Within LDA+SOC, VO in R-3m is found to have a unit-cell volume (hexagonal axes, 6 atoms) of 49.70 Å³.
ScAuO in #129 was studied in SevenNet-l3i5+D3(BJ) (machine-learned potential) (remark: doubtful: it relaxed to a cell whose proportions differ from the given one's by over 8%), where its unit cell volume (6 atoms) equals 91.58 Å³ and its volume per atom equals 15.26 Å³.
Within r2SCAN+U+rVV10, Fe7Ti5O18 in #1 is found to have a cell volume V of 313.2 Å³ and a number of formula units Z of 1.
Within r²SCAN, KBeH3 in #62 is found to have a cell volume of 263.2 Å³ and a number of atoms in the cell of 20.
ilmenite-type NiMnO3 in R-3 was studied in r2SCAN+U, where its unit cell volume (hexagonal axes, 30 atoms) equals 284.1 Å³.
In2GeSTe2 in #156 was studied in r2SCAN+SOC, where its unit-cell volume (6 atoms) equals 164.1 Å³ and its volume per atom equals 27.36 Å³.
Within r2SCAN+rVV10, In3AsSe2S in #160 is found to have a unit cell volume (hexagonal axes) of 560.9 Å³ and a number of atoms in the cell of 21.
Li2WF6 in #149 was studied in PET-MAD-S 1.6 (machine-learned potential) (remark: doubtful: it relaxed to a cell whose proportions differ from the given one's by over 8%), where its volume of the conventional unit cell equals 99.99 Å³ and its number of formula units Z equals 1.
Ti2RhCu2Ge2Si2 in #129 was studied in r²SCAN, where its cell volume equals 1044 Å³ and its number of formula units Z equals 8.
Mg4ZnAl in #97 was studied in HSE, where its cell volume V (12 atoms) equals 248.4 Å³.
Mg2Hg2ZnTe5 in #119 was studied in MACE-MPA-0 (machine-learned potential), where its conventional cell volume equals 693.4 Å³ and its number of atoms in the cell equals 20.
Within GFN1-xTB (tight binding), rhombohedral MoS2 (remark: doubtful: it relaxed to a cell whose proportions differ from the given one's by over 8%) is found to have a conventional cell volume (hexagonal axes) of 160.2 Å³, a number of formula units Z of 3 and a volume per atom of 17.80 Å³.
PdCd7 in #25 was studied in GGA-PBEsol, where its unit-cell volume (8 atoms) equals 154.4 Å³ and its volume per atom equals 19.30 Å³.
NaAuSe in #129 was studied in GGA-PBEsol, where its cell volume V equals 125.6 Å³ and its number of formula units Z equals 2.
Ga2B3 in C2/m was studied in r²SCAN, where its conventional cell volume equals 472.0 Å³, its number of atoms in the cell equals 40 and its volume per atom equals 11.80 Å³.
Within BEEF-vdW, AgLiMnAsTe4 in #82 is found to have a volume of the unit cell (16 atoms) of 518.1 Å³ and a volume per atom of 32.38 Å³.